With r2SCAN meta-GGA, we obtain for La5ScMg4 (P4/mmm) a DOS at EF of 0.99 per eV per atom.
With r2SCAN meta-GGA, we obtain for Ti2NiIr2CuAl2 (P-4m2) a DOS at EF of 0.40 per eV per atom.
With r2SCAN meta-GGA, we obtain for VNi4P16 (C2/c) a DOS at EF of 0.31 per eV per atom.
With r2SCAN meta-GGA, we obtain for D88 pentavanadium trisilicide a DOS at EF of 0.56 per eV per atom.
With r2SCAN+rVV10, we obtain for Ag3HfTe4 (P-43m) a DOS at EF of 0.96 per eV per atom.
With r2SCAN meta-GGA, we obtain for Ti4ZnBi2 (I4/mcm) a DOS at EF of 0.62 per eV per atom.
With r2SCAN meta-GGA, we obtain for Ti6Ta2Mo (P-3) a DOS at EF of 0.96 per eV per atom.
With r2SCAN meta-GGA, we obtain for BaLaAg2 (P4/mmm) a DOS at EF of 1.06 per eV per atom.
Calculations on hexagonal GST with r2SCAN+rVV10 yield a DOS at EF of 0.058 per eV per atom.
With r2SCAN meta-GGA, we obtain for iridium ditelluride (Pa-3) a DOS at EF of 0.78 per eV per atom.
Calculations on Rh3Pt2Cu (C2/m) with r2SCAN meta-GGA yield a DOS at EF of 1.17 per eV per atom.
With r2SCAN meta-GGA, we obtain for Y6Pt5Ag (Immm) a DOS at EF of 0.58 per eV per atom.
Calculations on Pr3Pt4 (R-3) with r2SCAN meta-GGA yield a DOS at EF of 0.44 per eV per atom.
Calculations on La2AgAl6Si4 (R-3m) with r2SCAN meta-GGA yield a DOS at EF of 0.27 per eV per atom.
Calculations on Zr2V3Fe (P63/mmc) with r2SCAN meta-GGA yield a DOS at EF of 0.81 per eV per atom.
With r2SCAN meta-GGA, we obtain for Ni4PdPt (Pmmm) a DOS at EF of 1.13 per eV per atom.
Calculations on Ni2PdPt (Cmmm) with r2SCAN meta-GGA yield a DOS at EF of 0.91 per eV per atom.
With r2SCAN meta-GGA, we obtain for EuAu2Si2 (I4/mmm) a DOS at EF of 0.47 per eV per atom.
Calculations on Ti6TaNb2 (Ibam) with r2SCAN meta-GGA yield a DOS at EF of 0.99 per eV per atom.
With r2SCAN+rVV10, we obtain for Ba2SrInO (P4/mmm) a DOS at EF of 0.36 per eV per atom.
Calculations on CoNiCuSi (F-43m) with r2SCAN meta-GGA yield a DOS at EF of 0.29 per eV per atom.
Calculations on Tb3Ru2Ge3 (Cmcm) with r2SCAN meta-GGA yield a DOS at EF of 0.40 per eV per atom.
With r2SCAN meta-GGA, we obtain for La8CuSn2 (C2/m) a DOS at EF of 0.96 per eV per atom.
With r2SCAN meta-GGA, we obtain for YSc2Mg3 (P4/mmm) a DOS at EF of 1.01 per eV per atom.